Q: What does GGA-PBEsol give for PdNiGe2 (space group P21/m) (at 6 GPa)?
A: The average volume per atom is 14.0 A^3/atom.